Computed values

Crystal & Symmetry & Theory & Optical absorption per unit volume of a small spherical particle in water between 400 and 700 nm [μm²/μm³] & Optical absorption per unit volume of a small spherical particle in water between 700 and 1350 nm [μm²/μm³] \\
\hline
Tb12Re5C15 & P-62m & DFT (r2SCAN) & 12 & 4.3 \\